AgCsO (space group I4/mmm), samarium atom occupying a silver lattice site | r2SCAN+rVV10 with HSE06 band edges (remark: further charges may be stable) | number of unpaired non-4f electrons (q = +2) 0.00 | number of unpaired non-4f electrons (q = +1) 1 | number of unpaired non-4f electrons (q = 0) 0.00
rock-salt RbH (space group Fm-3m), Dy on Rb's site | r2SCAN+rVV10 with HSE06 band edges (remark: further charges may be stable) | number of unpaired non-4f electrons (q = +2) 0.00 | number of unpaired non-4f electrons (q = +1) 1 | number of unpaired non-4f electrons (q = 0) 2
PrErH₂Cl₄ (space group #187), Zr substitutional on Pr (ZrPr) | r2SCAN+rVV10 with HSE06 band edges | number of unpaired non-4f electrons (q = +1) 0.00 | number of unpaired non-4f electrons (q = 0) 1
NaPrTe2 (space group Fd-3m), interstitial Pr | r2SCAN+rVV10 with HSE06 band edges (remark: further charges may be stable) | number of unpaired non-4f electrons (q = +2) 1 | number of unpaired non-4f electrons (q = +1) 2
Dy₂ZnS₄ (space group #62), antisite Zn on the Dy sublattice (ZnDy), Wyckoff site 4a, x = 0, y = 0, z = 0 | r2SCAN with HSE06 band edges | number of unpaired non-4f electrons (q = +3) 0.00 | number of unpaired non-4f electrons (q = 0) 1 | number of unpaired non-4f electrons (q = -1) 0.00
Ca2V2O7 (space group C2/m), Dy on Ca's site | r2SCAN with HSE06 band edges (remark: further charges may be stable) | number of unpaired non-4f electrons (q = +1) 0.00 | number of unpaired non-4f electrons (q = 0) 1